Simulation summary

HSE run on monoclinic SeSr4Te3(121) surface (P2/c, #13), terminated by SeSr4Te3 over SeSr4Te3, from the bulk band edges finished: VBM depth below vacuum = 4.85 eV
HSE run on hexagonal Ba2CrNbO6(10-10) surface (P63/mmc, #194), terminated by 2 O over a half layer of Ba2Cr4O2 and 4 O, from the bulk band edges finished: VBM depth below vacuum = 5.32 eV
HSE run on rhombohedral lanthanum ferroborate(11-23) surface (R32, #155), terminated by 2 O (out of 3 O) over B, a half layer of Fe, O, a half layer of O, Fe, a half layer of B, O (out of LaO), a half layer of O and 3 O, from the bulk band edges finished: VBM depth below vacuum = 7.73 eV
HSE run on cubic barium monoselenide(111) surface (Pm-3m, #221), terminated by a half layer of Se over Ba, from the bulk band edges finished: VBM depth below vacuum = 4.70 eV [experiment: BaSe (cubic, Fm-3m): surface ionisation energy 4.7 eV (298 K, photoelectric threshold)]
HSE run on LiLa4CuO8 (Cmmm), (010) surface, ending in O over O and 2 La, from the bulk band edges finished: VBM depth below vacuum = 5.79 eV
r2SCAN+U run on monoclinic Mn4O12Sr7(011) surface (P21/c, #14), terminated by a half layer of O over O, from the bulk band edges finished: VBM depth below vacuum = 3.74 eV
HSE run on monoclinic Ba2CrO5(001) surface (C2/m, #12), terminated by O over CrO, from the bulk band edges finished: VBM depth below vacuum = 6.10 eV
HSE run on tetragonal As4Cd2SiSn(101) surface (I-4, #82), terminated by As over Cd, from the bulk band edges finished: VBM depth below vacuum = 5.17 eV
r2SCAN+rVV10 run on orthorhombic Ba5Sb4(100) surface (Cmce, #64), terminated by Sb over 2 Ba, from the bulk band edges finished: VBM depth below vacuum = 4.31 eV
r²SCAN run on monoclinic FeO4Ru(10-1) surface (P21/c, #14), terminated by 2 O over FeRu, from the bulk band edges finished: VBM depth below vacuum = 6.91 eV
r²SCAN run on monoclinic Ca3Ga2N4(100) surface (C2/c, #15), terminated by a half layer of Ca over CaN, from the bulk band edges finished: VBM depth below vacuum = 2.12 eV
HSE run on cubic AsBr3Ca3(100) surface (Pm-3m, #221), terminated by Ca2AsBr over CaBr2, from the bulk band edges finished: VBM depth below vacuum = 4.58 eV
HSE run on Al6Ge5 (R-3c), (0001) surface, ending in Ge over 3 Al, from the bulk band edges finished: VBM depth below vacuum = 5.12 eV
HSE run on monoclinic Ba12FeS20Si3(010) surface (Pm, #6), terminated by 2 Ba over S, from the bulk band edges finished: VBM depth below vacuum = 3.89 eV
r²SCAN run on RbY(SeO3)Cl2 (P-1), (001) surface, ending in Rb over Cl, Cl, Se, O and O, from the bulk band edges finished: VBM depth below vacuum = 6.62 eV
r2SCAN+D4 run on monoclinic I4In2Sr(110) surface (C2/m, #12), 13.3 Å thick film finished: VBM depth below vacuum = 5.35 eV